Li3V7Pd2 in P4/mmm by r2SCAN → D(EF) 0.88 per eV per atom